First-principles data

Task: estimate the PBEsol result for ZrTi2Pt3Si3 (space group P3m1).
Answer: electron band mass 0.47 m_e

Task: estimate the r²SCAN+U result for Mg2ScUO6 (space group R3).
Answer: electron band mass 8.50 m_e

Q: What does HSE06 with spin–orbit coupling give for Hg2CdSe3 (space group Cc)?
A: The electron band mass is 0.04 m_e.

Q: What does r²SCAN+rVV10 give for C10H8I3N2Sb (space group P-1)?
A: The electron band mass is 2.30 m_e.

Q: What does r²SCAN+U+rVV10 give for RbCr2Cl6 (space group P-31m)?
A: The electron band mass is 12.00 m_e.

Task: estimate the HLE17 result for MgSb2 (space group Pna21) (remark: doubtful).
Answer: electron band mass 0.57 m_e

Task: estimate the N12 result for CaTiBr5 (space group C2/c) (remark: doubtful).
Answer: electron band mass 3.64 m_e

Q: What does rVV10 give for C2HCl5 (space group Pnma) (+1.6% uniaxial strain along [001])?
A: The electron band mass is 1.96 m_e.

Q: What does r²SCAN+rVV10 give for K2UO2I4 (space group C2/m)?
A: The electron band mass is 23.00 m_e.

Q: What does r²SCAN+rVV10 give for KGaI4 (space group P21/c)?
A: The electron band mass is 1.60 m_e.

Q: What does r²SCAN+rVV10 give for Rb3Mg2I2Br5 (space group I4/mmm)?
A: The electron band mass is 0.47 m_e.

Task: estimate the r2SCAN result for Fr2LiGaF6 (space group P-3m1).
Answer: electron band mass 0.43 m_e

Q: What does PBEsol give for Cs2HgSe2 (space group C2/m) (-1.2% biaxial strain parallel to (001))?
A: The electron band mass is 0.37 m_e.

Task: estimate the r2SCAN result for MgGa2SiN4 (space group I-42m).
Answer: electron band mass 0.28 m_e

Task: estimate the r2SCAN result for La6PtO12 (space group R-3).
Answer: electron band mass 5.40 m_e

Q: What does r²SCAN+rVV10 give for Cs4AgAuSb2 (space group C2/m)?
A: The electron band mass is 0.47 m_e.

Task: estimate the r2SCAN result for SrPdS2 (space group Cmcm).
Answer: electron band mass 0.79 m_e

Task: estimate the r2SCAN result for In3O4F (space group Cc).
Answer: electron band mass 0.24 m_e

Task: estimate the r2SCAN result for K4Al3Si3O12Cl sodalite.
Answer: electron band mass 0.53 m_e

Task: estimate the HSE06 result for BeAs2 (space group C2/c) ((001) in-plane biaxial strain of +1.6%, no out-of-plane cell relaxation).
Answer: electron band mass 0.21 m_e

Q: What does r2SCAN give for KAc2TaO6 (space group C2/m)?
A: The electron band mass is 1.90 m_e.

Task: estimate the r²SCAN+rVV10 result for CaAgSeBr (space group R-3m).
Answer: electron band mass 0.40 m_e

Task: estimate the PBEsol result for RbIn2ClBr2 (space group I4/mmm).
Answer: electron band mass 0.39 m_e

Task: estimate the r²SCAN+D3(BJ)-ATM result for LiGaSTe (space group I212121) (remark: doubtful).
Answer: electron band mass 0.43 m_e